Calculated properties

r2SCAN run on CrMnTiO6 [No. 149] (remark: not the ground state) finished: unit cell volume (Z = 1) = 86.35 Å³
HSE06 run on Y3PAs2 [No. 139] finished: unit cell volume (Z = 2) = 287.6 Å³
r2SCAN run on Cd3Nb4Ta5P6S6 [No. 189] finished: unit cell volume = 436.3 Å³, number of formula units Z = 1, volume per atom = 18.18 Å³
r2SCAN run on Sn3AgTi5 [No. 193] finished: unit cell volume = 333.2 Å³, number of formula units Z = 2